Simulation summary

r²SCAN+rVV10 run on α-MoB(001) deposited on tetragonal AlInP2(100) [zincblende (110)] (remark: this method failed a lab check: work of separation) finished: work of separation = 1.86 J/m^2